Calculated properties

Calculations on cubic PrB6 (space group Pm-3m, cubic) with r2SCAN+D4 yield a cell volume V of 70.42 Å³, a number of formula units Z of 1 and a volume per atom of 10.06 Å³.